Within r2SCAN meta-GGA, NbHf2Co2N5 in C2/m is found to have a crystal density of 9.92 g/cm3, a decomposition energy (negative if stable) of 76 meV atom⁻¹ and a cohesive energy of 6.34 eV/atom.